FeNa2H2F8 (C2/m) by HSE → largest sphere-integrated Fe moment magnitude 3.28 Bohr magnetons, largest sphere-integrated F moment magnitude 0.10 Bohr magnetons
AcSrK2O4 (P2/m) by HSE → largest sphere-integrated O moment magnitude 0.45 Bohr magnetons
VNbSr2O6 (C2/m) by HSE → largest sphere-integrated V moment magnitude 1.47 Bohr magnetons
piemontite (Ca2MnAl2Si3O13H) by HSE → largest sphere-integrated Mn moment magnitude 3.30 Bohr magnetons
IrTlIO6 (P312) by HSE → largest sphere-integrated Ir moment magnitude 0.46 Bohr magnetons, largest sphere-integrated O moment magnitude 0.13 Bohr magnetons
CaSbF6 (R-3) by HSE → largest sphere-integrated Sb moment magnitude 0.18 Bohr magnetons
RhF4 (Cmmm) by HSE → largest sphere-integrated Rh moment magnitude 0.53 Bohr magnetons, largest sphere-integrated F moment magnitude 0.15 Bohr magnetons
orthorhombic M-type lanthanum hexaferrite by HSE → largest sphere-integrated Fe moment magnitude 3.97 Bohr magnetons, largest sphere-integrated O moment magnitude 0.38 Bohr magnetons